DFT results

Q: What does DFT-PBEsol give for tetragonal Ba2O6PbTi in P4/mmm?
A: The unit cell volume is 140.7 Å³ and the number of atoms in the cell is 10.

Q: What does DFT-PBEsol give for Nb2S5 in P2/m?
A: The unit cell volume (Z = 1) is 166.6 Å³.

Q: What does PET-MAD-S 1.6 (machine-learned potential) give for rhombohedral Mg2Pb2S5Sn in R3m?
A: The unit cell volume (hexagonal axes) is 678.8 Å³ and the number of formula units Z is 3.

Q: What does r2SCAN-L give for RuPt2 in Cmcm?
A: The unit cell volume is 181.0 Å³ and the number of atoms in the cell is 12.

Q: What does DFT (r2SCAN) give for orthorhombic ordered Mo0.25W0.75 in Immm?
A: The unit cell volume is 126.7 Å³ and the number of atoms in the cell is 8.

Q: What does r2SCAN+U give for LiBiFe2O6 in Fdd2?
A: The unit cell volume (Z = 8) is 920.8 Å³.

Task: estimate the PET-OMat-S (machine-learned potential) result for hexagonal Ge3N8Si3 in P-6.
Answer: unit cell volume 162.5 Å³, number of formula units Z 1 and volume per atom 11.61 Å³

Q: What does DFT-PBE give for orthorhombic Ag3In3Sn2 in Pmm2?
A: The unit cell volume is 192.1 Å³ and the number of formula units Z is 1.

Task: estimate the PET-MAD-S 1.6+D3(BJ) (machine-learned potential) result for rhombohedral ordered GaSe0.5S0.5 in R3m.
Answer: unit cell volume (hexagonal axes, 12 atoms) 273.1 Å³ and volume per atom 22.76 Å³

Q: What does MACE-MPA-0 (machine-learned potential) give for rhombohedral Co4FeNi2 in R3m?
A: The unit cell volume (hexagonal axes, 21 atoms) is 233.6 Å³.

Q: What does hybrid DFT (HSE06) give for K3TlZn2Si2Te8 in P222?
A: The unit cell volume (16 atoms) is 514.7 Å³ and the volume per atom is 32.17 Å³.

Q: What does r2SCAN+rVV10 give for Pu3SeBr7 in P3m1?
A: The unit cell volume (Z = 1) is 391.4 Å³.